Simulation summary

DFT (r2SCAN) gives wurtzite-derived WZn3N4 a vibrational entropy (50 K) of 11.2 J/(mol K), a vibrational entropy (100 K) of 44.8 J/(mol K), a vibrational entropy (200 K) of 110.4 J/(mol K), a vibrational entropy (298 K) of 164.8 J/(mol K), a vibrational entropy (600 K) of 283.2 J/(mol K) and a vibrational entropy (1000 K) of 379.2 J/(mol K). r²SCAN+rVV10 predicts that Cs3Nb2Cl9 [P63/mmc] has a vibrational entropy (50 K) of 95 J/(mol K), a vibrational entropy (100 K) of 225 J/(mol K), a vibrational entropy (200 K) of 417 J/(mol K), a vibrational entropy (298 K) of 546 J/(mol K), a vibrational entropy (600 K) of 783 J/(mol K) and a vibrational entropy (1000 K) of 959 J/(mol K). DFT (r2SCAN) gives Ir3Si2 [P-3m1] a vibrational entropy (50 K) of 12.0 J/(mol K), a vibrational entropy (100 K) of 43.0 J/(mol K), a vibrational entropy (200 K) of 99.5 J/(mol K), a vibrational entropy (298 K) of 141.0 J/(mol K), a vibrational entropy (600 K) of 223.0 J/(mol K) and a vibrational entropy (1000 K) of 285.5 J/(mol K). DFT (r2SCAN) gives PaNa3F8 [I4/mmm, #139] a vibrational entropy (50 K) of 26 J/(mol K), a vibrational entropy (100 K) of 89 J/(mol K), a vibrational entropy (200 K) of 217 J/(mol K), a vibrational entropy (298 K) of 316 J/(mol K), a vibrational entropy (600 K) of 510 J/(mol K) and a vibrational entropy (1000 K) of 659 J/(mol K). r²SCAN+rVV10 predicts that Bi2CaF12 [P-1, #2] has a vibrational entropy (50 K) of 66 J/(mol K), a vibrational entropy (100 K) of 159 J/(mol K), a vibrational entropy (200 K) of 315 J/(mol K), a vibrational entropy (298 K) of 434 J/(mol K), a vibrational entropy (600 K) of 670 J/(mol K) and a vibrational entropy (1000 K) of 856 J/(mol K). r²SCAN+rVV10 predicts that ScHBrCl [P63mc, #186] has a vibrational entropy (50 K) of 7.2 J/(mol K), a vibrational entropy (100 K) of 27.6 J/(mol K), a vibrational entropy (200 K) of 65.6 J/(mol K), a vibrational entropy (298 K) of 93.2 J/(mol K), a vibrational entropy (600 K) of 149.6 J/(mol K) and a vibrational entropy (1000 K) of 196.0 J/(mol K). DFT (r2SCAN) gives PtNa2F6 [P321, #150] a vibrational entropy (50 K) of 28.8 J/(mol K), a vibrational entropy (100 K) of 77.4 J/(mol K), a vibrational entropy (200 K) of 168.3 J/(mol K), a vibrational entropy (298 K) of 238.5 J/(mol K), a vibrational entropy (600 K) of 379.8 J/(mol K) and a vibrational entropy (1000 K) of 491.4 J/(mol K). r²SCAN+U gives Ni2MgO4 [I41/a, #88] a vibrational entropy (50 K) of 2.8 J/(mol K), a vibrational entropy (100 K) of 16.1 J/(mol K), a vibrational entropy (200 K) of 59.5 J/(mol K), a vibrational entropy (298 K) of 103.6 J/(mol K), a vibrational entropy (600 K) of 205.8 J/(mol K) and a vibrational entropy (1000 K) of 289.8 J/(mol K). DFT (r2SCAN) gives Al5La3O12 garnet a vibrational entropy (50 K) of 14 J/(mol K), a vibrational entropy (100 K) of 62 J/(mol K), a vibrational entropy (200 K) of 194 J/(mol K), a vibrational entropy (298 K) of 320 J/(mol K), a vibrational entropy (600 K) of 610 J/(mol K) and a vibrational entropy (1000 K) of 852 J/(mol K). DFT (r2SCAN) gives Rb3(CO3)F [R-3c] a vibrational entropy (50 K) of 45.6 J/(mol K), a vibrational entropy (100 K) of 110.4 J/(mol K), a vibrational entropy (200 K) of 200.8 J/(mol K), a vibrational entropy (298 K) of 260.8 J/(mol K), a vibrational entropy (600 K) of 378.4 J/(mol K) and a vibrational entropy (1000 K) of 472.8 J/(mol K). r²SCAN+U gives CrMnCoO4 [P4122, #91] a vibrational entropy (50 K) of 3.5 J/(mol K), a vibrational entropy (100 K) of 18.2 J/(mol K), a vibrational entropy (200 K) of 61.6 J/(mol K), a vibrational entropy (298 K) of 105.7 J/(mol K), a vibrational entropy (600 K) of 207.9 J/(mol K) and a vibrational entropy (1000 K) of 291.9 J/(mol K). r²SCAN+U gives Ba3Zr2VO9 [C2/m] a vibrational entropy (50 K) of 24 J/(mol K), a vibrational entropy (100 K) of 94 J/(mol K), a vibrational entropy (200 K) of 237 J/(mol K), a vibrational entropy (298 K) of 351 J/(mol K), a vibrational entropy (600 K) of 585 J/(mol K) and a vibrational entropy (1000 K) of 770 J/(mol K). r²SCAN+rVV10 gives Cs2Po [Fm-3m, #225] a vibrational entropy (50 K) of 62.7 J/(mol K), a vibrational entropy (100 K) of 109.8 J/(mol K), a vibrational entropy (200 K) of 160.5 J/(mol K), a vibrational entropy (298 K) of 190.2 J/(mol K), a vibrational entropy (600 K) of 242.4 J/(mol K) and a vibrational entropy (1000 K) of 280.5 J/(mol K). DFT (r2SCAN) gives RhZnF7 [Imma, #74] a vibrational entropy (50 K) of 29.7 J/(mol K), a vibrational entropy (100 K) of 78.3 J/(mol K), a vibrational entropy (200 K) of 165.6 J/(mol K), a vibrational entropy (298 K) of 233.1 J/(mol K), a vibrational entropy (600 K) of 372.6 J/(mol K) and a vibrational entropy (1000 K) of 483.3 J/(mol K). r²SCAN+U predicts that Ti2Fr2O5 [C2/m, #12] has a vibrational entropy (50 K) of 40.5 J/(mol K), a vibrational entropy (100 K) of 93.6 J/(mol K), a vibrational entropy (200 K) of 180.0 J/(mol K), a vibrational entropy (298 K) of 246.6 J/(mol K), a vibrational entropy (600 K) of 384.3 J/(mol K) and a vibrational entropy (1000 K) of 494.1 J/(mol K). r²SCAN+U gives Fe4O5 [Cmcm, #63] a vibrational entropy (50 K) of 6.3 J/(mol K), a vibrational entropy (100 K) of 36.0 J/(mol K), a vibrational entropy (200 K) of 110.7 J/(mol K), a vibrational entropy (298 K) of 176.4 J/(mol K), a vibrational entropy (600 K) of 315.0 J/(mol K) and a vibrational entropy (1000 K) of 425.7 J/(mol K). DFT (r2SCAN) predicts that Mg3V2O8 [R-3m] has a vibrational entropy (50 K) of 5 J/(mol K), a vibrational entropy (100 K) of 34 J/(mol K), a vibrational entropy (200 K) of 120 J/(mol K), a vibrational entropy (298 K) of 202 J/(mol K), a vibrational entropy (600 K) of 387 J/(mol K) and a vibrational entropy (1000 K) of 542 J/(mol K). r²SCAN+U gives BaFeTeO6 [P312] (remark: Force constants that were fitted to randomly displaced supercells do give a clearly imaginary mode, which these waves may have missed) a vibrational entropy (50 K) of 18.9 J/(mol K), a vibrational entropy (100 K) of 54.9 J/(mol K), a vibrational entropy (200 K) of 126.9 J/(mol K), a vibrational entropy (298 K) of 188.1 J/(mol K), a vibrational entropy (600 K) of 322.2 J/(mol K) and a vibrational entropy (1000 K) of 431.1 J/(mol K). DFT (r2SCAN) predicts that Y4CeN5 [I4/m, #87] has a vibrational entropy (50 K) of 10 J/(mol K), a vibrational entropy (100 K) of 50 J/(mol K), a vibrational entropy (200 K) of 145 J/(mol K), a vibrational entropy (298 K) of 223 J/(mol K), a vibrational entropy (600 K) of 383 J/(mol K) and a vibrational entropy (1000 K) of 507 J/(mol K). r²SCAN+U predicts that BaFe2Se4O12 [P2/c, #13] has a vibrational entropy (50 K) of 42 J/(mol K), a vibrational entropy (100 K) of 129 J/(mol K), a vibrational entropy (200 K) of 293 J/(mol K), a vibrational entropy (298 K) of 424 J/(mol K), a vibrational entropy (600 K) of 707 J/(mol K) and a vibrational entropy (1000 K) of 937 J/(mol K). DFT (r2SCAN) predicts that Al3RuSc2 [P63/mmc, #194] has a vibrational entropy (50 K) of 7.8 J/(mol K), a vibrational entropy (100 K) of 39.6 J/(mol K), a vibrational entropy (200 K) of 106.8 J/(mol K), a vibrational entropy (298 K) of 157.2 J/(mol K), a vibrational entropy (600 K) of 256.2 J/(mol K) and a vibrational entropy (1000 K) of 331.2 J/(mol K). DFT (r2SCAN) gives Mg2CaBaSi2 [P-3m1, #164] a vibrational entropy (50 K) of 22.2 J/(mol K), a vibrational entropy (100 K) of 67.2 J/(mol K), a vibrational entropy (200 K) of 144.0 J/(mol K), a vibrational entropy (298 K) of 197.4 J/(mol K), a vibrational entropy (600 K) of 298.2 J/(mol K) and a vibrational entropy (1000 K) of 373.8 J/(mol K). DFT (r2SCAN) gives Sn2GeF6 [P-1, #2] a vibrational entropy (50 K) of 47.7 J/(mol K), a vibrational entropy (100 K) of 117.0 J/(mol K), a vibrational entropy (200 K) of 225.9 J/(mol K), a vibrational entropy (298 K) of 302.4 J/(mol K), a vibrational entropy (600 K) of 450.9 J/(mol K) and a vibrational entropy (1000 K) of 563.4 J/(mol K). r²SCAN+rVV10 gives PO2F [P212121, #19] a vibrational entropy (50 K) of 8.4 J/(mol K), a vibrational entropy (100 K) of 23.6 J/(mol K), a vibrational entropy (200 K) of 50.4 J/(mol K), a vibrational entropy (298 K) of 73.2 J/(mol K), a vibrational entropy (600 K) of 124.8 J/(mol K) and a vibrational entropy (1000 K) of 170.4 J/(mol K).